DFT results

YB6 in Pm-3m, no. 221 / PBEsol / cell volume V (Z = 1): 67.69 Å³